{"formula": "Co1 Si3 Tb1", "sg": "I4mm, No. 107", "xc": "r2SCAN", "superconducting temperature at other mu star without 4f moments (0.10) [K]": 0.37, "superconducting temperature at other mu star without 4f moments (0.16) [K]": 0.00}